DFT results

Hf6GeAs3P2 (space group C2/m) by DFT-r2SCAN => interband ε2 (3 eV) 12, interband ε2 (5 eV) 11
Ca-Ni-Cu compound Ca2NiCu3 (space group P6_3/mmc) by DFT-r2SCAN => interband ε2 (3 eV) 7.9, interband ε2 (5 eV) 4.0
titanium molybdenum silicide (Ti4Mo2Si5) (space group Ibam) by DFT-r2SCAN => interband ε2 (0.5 eV) 48, interband ε2 (0.75 eV) 44, interband ε2 (1 eV) 37, interband ε2 (1.25 eV) 27, interband ε2 (1.5 eV) 22, interband ε2 (2 eV) 20
La-Pt-Sn compound LaPt5Sn2 (space group Immm) by DFT-r2SCAN => interband ε2 (3 eV) 9.5, interband ε2 (5 eV) 7.2
Pd4AgGa (space group Cmmm) by DFT-r2SCAN => interband ε2 (0.5 eV) 58, interband ε2 (0.75 eV) 39, interband ε2 (1 eV) 31, interband ε2 (1.25 eV) 24, interband ε2 (1.5 eV) 21, interband ε2 (2 eV) 15
hafnium zinc carbide (Hf2Zn2C) (space group R-3m) by DFT-r2SCAN => interband ε2 (3 eV) 14, interband ε2 (5 eV) 4.7
Zr-Cu-Au compound Zr6CuAu (space group Pm-3) by DFT-r2SCAN => interband ε2 (3 eV) 11, interband ε2 (5 eV) 6.7
magnesium germanide (Mg3Ge2) (space group P4_32_12) by DFT-r2SCAN => interband ε2 (3 eV) 19, interband ε2 (5 eV) 4.8
zirconium germanide (Zr5Ge3) (space group I4/mcm) by DFT-r2SCAN => interband ε2 (0.5 eV) 82, interband ε2 (0.75 eV) 39, interband ε2 (1 eV) 25, interband ε2 (1.25 eV) 21, interband ε2 (1.5 eV) 17, interband ε2 (2 eV) 17
Ta-V-Ru-Ga compound TaVRuGa (space group F-43m) by DFT-r2SCAN => interband ε2 (0.5 eV) 0.02, interband ε2 (0.75 eV) 0.01, interband ε2 (1 eV) 0.10, interband ε2 (1.25 eV) 1.4, interband ε2 (1.5 eV) 8.6, interband ε2 (2 eV) 27
Eu-Pd-Cd compound EuPdCd (space group Pnma) by DFT-r2SCAN => interband ε2 (0.5 eV) 65, interband ε2 (0.75 eV) 52, interband ε2 (1 eV) 36, interband ε2 (1.25 eV) 23, interband ε2 (1.5 eV) 20, interband ε2 (2 eV) 13
palladium gallium antimonide (Pd6GaSb) (space group P4/mmm) by DFT-r2SCAN => interband ε2 (0.5 eV) 39, interband ε2 (0.75 eV) 43, interband ε2 (1 eV) 47, interband ε2 (1.25 eV) 53, interband ε2 (1.5 eV) 46, interband ε2 (2 eV) 36
Ca2TaPt3Ge4 (space group P-4m2) by DFT-r2SCAN => interband ε2 (0.5 eV) 59, interband ε2 (0.75 eV) 36, interband ε2 (1 eV) 26, interband ε2 (1.25 eV) 22, interband ε2 (1.5 eV) 19, interband ε2 (2 eV) 19
rhodium tin telluride (RhSnTe4) (space group C2/m) by r2SCAN+rVV10 => interband ε2 (3 eV) 17, interband ε2 (5 eV) 8.2
Fe4Rh (space group I4/mmm) by DFT-r2SCAN => interband ε2 (0.5 eV) 38, interband ε2 (0.75 eV) 33, interband ε2 (1 eV) 33, interband ε2 (1.25 eV) 28, interband ε2 (1.5 eV) 23, interband ε2 (2 eV) 22
Zr-Pt-Al compound Zr3PtAl3 (space group Cmcm) by DFT-r2SCAN => interband ε2 (3 eV) 12, interband ε2 (5 eV) 9.4
Y-Zr-Ni compound YZrNi2 (space group P2_1/m) by DFT-r2SCAN => interband ε2 (0.5 eV) 78, interband ε2 (0.75 eV) 53, interband ε2 (1 eV) 34, interband ε2 (1.25 eV) 27, interband ε2 (1.5 eV) 24, interband ε2 (2 eV) 22
niobium manganese boride (NbMn2B4) (space group Immm) by DFT-r2SCAN => interband ε2 (0.5 eV) 41, interband ε2 (0.75 eV) 35, interband ε2 (1 eV) 34, interband ε2 (1.25 eV) 31, interband ε2 (1.5 eV) 29, interband ε2 (2 eV) 24
tetragonal Sr8Fe8O23 by r2SCAN+U => interband ε2 (0.5 eV) 18, interband ε2 (0.75 eV) 6.9, interband ε2 (1 eV) 6.2, interband ε2 (1.25 eV) 5.3, interband ε2 (1.5 eV) 5.0, interband ε2 (2 eV) 4.8
Sc3IrZn3Ge2 (space group P-62m) by DFT-r2SCAN => interband ε2 (0.5 eV) 26, interband ε2 (0.75 eV) 38, interband ε2 (1 eV) 32, interband ε2 (1.25 eV) 28, interband ε2 (1.5 eV) 20, interband ε2 (2 eV) 19
Ca2Pd2GaAl (space group Ibam) by DFT-r2SCAN => interband ε2 (0.5 eV) 74, interband ε2 (0.75 eV) 43, interband ε2 (1 eV) 25, interband ε2 (1.25 eV) 13, interband ε2 (1.5 eV) 12, interband ε2 (2 eV) 15
FeNiIr2 (space group I-4m2) by DFT-r2SCAN => interband ε2 (0.5 eV) 110, interband ε2 (0.75 eV) 71, interband ε2 (1 eV) 56, interband ε2 (1.25 eV) 52, interband ε2 (1.5 eV) 46, interband ε2 (2 eV) 46
yttrium magnesium manganese carbide (Y2MgMnC) (space group P4/mmm) by DFT-r2SCAN => interband ε2 (3 eV) 10, interband ε2 (5 eV) 4.8
Ta-Be compound Ta2Be (space group I4/mcm) by DFT-r2SCAN => interband ε2 (3 eV) 15, interband ε2 (5 eV) 12
BaRh2GaP (space group I4mm) by DFT-r2SCAN => interband ε2 (3 eV) 12, interband ε2 (5 eV) 4.7
Cu3GaTe4 (space group R3m) by r2SCAN+rVV10 => interband ε2 (0.5 eV) 34, interband ε2 (0.75 eV) 13, interband ε2 (1 eV) 9.3, interband ε2 (1.25 eV) 6.6, interband ε2 (1.5 eV) 4.9, interband ε2 (2 eV) 3.7
TiIrSn (space group Pnma) by DFT-r2SCAN => interband ε2 (0.5 eV) 22, interband ε2 (0.75 eV) 26, interband ε2 (1 eV) 28, interband ε2 (1.25 eV) 26, interband ε2 (1.5 eV) 25, interband ε2 (2 eV) 26
Cr2Al (space group I4/mmm) by DFT-r2SCAN => interband ε2 (0.5 eV) 22, interband ε2 (0.75 eV) 19, interband ε2 (1 eV) 19, interband ε2 (1.25 eV) 27, interband ε2 (1.5 eV) 27, interband ε2 (2 eV) 22
magnesium platinum silicide (Mg4PtSi2) (space group R-3m) by DFT-r2SCAN => interband ε2 (3 eV) 17, interband ε2 (5 eV) 5.9
GaHf5S8 (space group C2/m) by DFT-r2SCAN => interband ε2 (0.5 eV) 37, interband ε2 (0.75 eV) 22, interband ε2 (1 eV) 18, interband ε2 (1.25 eV) 14, interband ε2 (1.5 eV) 11, interband ε2 (2 eV) 4.3
scandium niobium silicide (Sc2Nb3Si3) (space group Amm2) by DFT-r2SCAN => interband ε2 (0.5 eV) 48, interband ε2 (0.75 eV) 31, interband ε2 (1 eV) 40, interband ε2 (1.25 eV) 34, interband ε2 (1.5 eV) 28, interband ε2 (2 eV) 23
Ag-Au-Sn compound Ag2Au8Sn (space group C2/m) by DFT-r2SCAN => interband ε2 (0.5 eV) 157, interband ε2 (0.75 eV) 73, interband ε2 (1 eV) 40, interband ε2 (1.25 eV) 24, interband ε2 (1.5 eV) 15, interband ε2 (2 eV) 7.5